Within r2SCAN+rVV10, KSnS4 (#14) is found to have a K/G of 1.86, a longitudinal sound velocity of 3.68 km s⁻¹, a S-wave velocity V_S of 2.06 km s⁻¹, an average speed of sound of 2.29 km s⁻¹, a Debye temp. of 229 K and a theoretical minimum κ_L of 0.49 W/(m K). A Te vacancy in HgZn2Te3 (#9) (at (0.14, 0.09, 0.39), Wyckoff 4a) was studied in DD-RSH-CAM, where its transition level (+2/0) above E_v equals 0.54 eV, its transition level (+2/0) below E_c equals 1.24 eV, its transition level (0/-2) above E_v equals 1.21 eV and its transition level (0/-2) below E_c equals 0.58 eV. MoB (001) (I41/amd) on a Ti3SiC2 (10-12) (P63/mmc) substrate was studied in r2SCAN+rVV10, where its work of interfacial separation equals 4.05 J m⁻², its shortest interatomic distance across the interface equals 1.74 angstrom and its ΔΦ (MoB relative to Ti3SiC2) equals 0.0200 eV. Substitutional C on the N site in Zn2SnSiN4 (#31) (4b (0.22, 0.82, 0.89)) was studied in r2SCAN with HSE06 band edges, where its number of unpaired electrons in the 0 charge state equals 1 and its number of unpaired electrons in the -1 charge state equals 0.00. Within HSE06, Nb2O5 (C2/m) (remark: doubtful: it includes the strain energy of another functional's geometry) is found to have a formation enthalpy of -2.67 eV per atom. Experiment gives Nb2O5 (phase not stated) a formation enthalpy of -1903.3 kJ/mol. Cs3Y2NpTe6 (#12) was studied in r2SCAN+rVV10, where its magnitude of m_s(Np) with SOC equals 3.71 μB. Ga7P2As5 (#160) was studied in HISS, where its theoretical band gap equals 2.16 eV. Within HSE06, the TiW4(110) surface (#87) (14.9-Å-thick slab) (remark: doubtful: it includes the strain energy of another functional's geometry) is found to have a γ_surf of 4.13 J m⁻². Cs2NiFe(CN)6 (cesium nickel hexacyanoferrate(II)) (#225) was studied in r²SCAN, where its depth of the other spin channel's band edge below the valence band maximum equals 0.02 eV and its opposite-spin CBM relative to the overall CBM equals 1.50 eV. Within HSE06 + SOC, electrons in Cu3AsS4 (#215) is found to have a Seebeck coefficient at 300 K and a carrier concentration of 1e+18 cm⁻³ of 35 μV K⁻¹, a Seebeck coefficient at 300 K and a carrier concentration of 1e+19 cm⁻³ of 34 μV K⁻¹, a Seebeck coefficient at 300 K and a carrier concentration of 1e+20 cm⁻³ of 30 μV K⁻¹ and a Seebeck coefficient at 300 K and a carrier concentration of 1e+21 cm⁻³ of -9 μV K⁻¹. Mg3Si6As8 (#212) was studied in r²SCAN, where its bulk modulus B equals 50 GPa. Within r²SCAN, Ti2Fe3Si4 (#64) is found to have a NN Fe–Si separation of 2.24 angstrom and a NN Ti–Si separation of 2.62 angstrom. Within HSE06, Ag7O8(NO3) (#42) is found to have a theoretical band gap of 0.00 eV. Within r²SCAN, ZnGa2Sn2 (#127) is found to have an absorption cross section per unit volume of a small sphere in water from 400 to 700 nm of 6.8 μm²/μm³ and an absorption cross section per unit volume of a small sphere in water from 700 to 1350 nm of 1.0 μm²/μm³. Sr2Zn(OH)6 (strontium hexahydroxozincate) (#14) was studied in r²SCAN, where its K/G equals 1.86, its longitudinal sound velocity equals 5.13 km s⁻¹, its S-wave velocity V_S equals 2.87 km s⁻¹, its average speed of sound equals 3.19 km s⁻¹, its Debye temp. equals 449 K and its theoretical minimum κ_L equals 1.3 W/(m K). Within r²SCAN, NiRh2Ga3 (#123) is found to have an electrical resistivity at 300 K of 22.2 μΩ-cm. the BeCdO2(110) surface (#122) (8.2-Å-thick slab) was studied in GGA-PBEsol, where its γ_surf equals 1.03 J m⁻². the junction between In0.625Al0.375As and GaAs0.25Sb0.75, (001) orientation, at the in-plane lattice constant of InP was studied in HSE06 + SOC, where its barrier height for electrons going from In0.625Al0.375As to GaAs0.25Sb0.75 equals 0.274 eV, its barrier height for holes going from In0.625Al0.375As to GaAs0.25Sb0.75 equals -0.789 eV, its theoretical band gap E_g of In0.625Al0.375As equals 1.149 eV and its theoretical band gap E_g of GaAs0.25Sb0.75 equals 0.634 eV. Within r²SCAN, MoPt3 (#221) (with the lattice vectors of CrPt3) is found to have a minimum optical phonon frequency ω_min at the Γ point (imaginary modes negative) of 123.3 1/cm. La2Pt3AgAs4 (#115) was studied in r²SCAN, where its V/N equals 20.2 Å3/atom. 10H-silicon carbide (#156) was studied in r2SCAN+rVV10, where its bulk modulus B equals 230 GPa. In the lab, SiC (phase not stated) shows a bulk modulus of 220 GPa (approximate). In3Al2As3P2 (#160) was studied in GGA-PBEsol, where its V/N equals 24.9 Å3/atom. Within HSE06, BaTi8S16 (#164) is found to have a theoretical band gap of 0.00 eV. Within r2SCAN + SOC, electrons in ScCu4In (#216) (remark: The undoped crystal's own electrons and holes change the coefficient by 10 μV/K or more up to 10²⁰ per cm³ at 300 K, up to 10²⁰ at 600 K and up to 10²⁰ at 900 K, and the second set's often at heavier doping and lower temperature too. Those values, of which some even have their sign reversed, hang on the overlap, and on giving electrons and holes the same relaxation time. r2SCAN can close a real gap. HSE06 gives these bands no gap) is found to have a Seebeck coefficient at 900 K and a carrier concentration of 1e+18 cm⁻³ of 20 μV K⁻¹, a Seebeck coefficient at 900 K and a carrier concentration of 1e+19 cm⁻³ of 18 μV K⁻¹, a Seebeck coefficient at 900 K and a carrier concentration of 1e+20 cm⁻³ of 5 μV K⁻¹ and a Seebeck coefficient at 900 K and a carrier concentration of 1e+21 cm⁻³ of -64 μV K⁻¹. Au4AtCl3 (Cmm2) was studied in r2SCAN+rVV10, where its theoretical band gap equals 1.42 eV. Within r²SCAN, ScTiNbB6 (#183) is found to have a formation enthalpy of -0.99 eV per atom. LuRuGe (#62) was studied in r²SCAN, where its stiffness matrix element C11 equals 217 GPa, its stiffness matrix element C12 equals 88.0 GPa, its stiffness matrix element C13 equals 91.2 GPa, its stiffness matrix element C22 equals 211 GPa, its stiffness matrix element C23 equals 147 GPa and its stiffness matrix element C33 equals 209 GPa. Holes in BiCuO2 (#12) was studied in r2SCAN + SOC (remark: The undoped crystal's own electrons and holes change the coefficient by 10 μV/K or more up to 10¹⁹ per cm³ at 900 K, and the second set's often at heavier doping and lower temperature too. Those values, of which some even have their sign reversed, hang on the gap, and on giving electrons and holes the same relaxation time. r2SCAN usually makes a gap too narrow. HSE06 gives these bands a gap of 1.86 eV), where its Seebeck coefficient at 300 K and a carrier concentration of 1e+18 cm⁻³ equals 742 μV K⁻¹, its Seebeck coefficient at 300 K and a carrier concentration of 1e+19 cm⁻³ equals 543 μV K⁻¹, its Seebeck coefficient at 300 K and a carrier concentration of 1e+20 cm⁻³ equals 345 μV K⁻¹ and its Seebeck coefficient at 300 K and a carrier concentration of 1e+21 cm⁻³ equals 148 μV K⁻¹. Substitutional Si on the Al site in SrGaAlS4 (#125) was studied in r2SCAN with HSE06 band edges (remark: further charges may be stable), where its number of unpaired electrons in the +1 charge state equals 0.00 and its number of unpaired electrons in the 0 charge state equals 1. Within HSE06, PbInSeI (#160) is found to have a theoretical band gap of 0.75 eV. La3Cu3Al (#63) was studied in r²SCAN, where its imaginary part of the interband dielectric function at 0.5 eV equals 95, its imaginary part of the interband dielectric function at 0.75 eV equals 72, its imaginary part of the interband dielectric function at 1 eV equals 50, its imaginary part of the interband dielectric function at 1.25 eV equals 40, its imaginary part of the interband dielectric function at 1.5 eV equals 29 and its imaginary part of the interband dielectric function at 2 eV equals 19. Mg5Au3Zn (P63/mcm) was studied in r²SCAN, where its theoretical band gap in the presence of spin-orbit coupling equals 0.00 eV.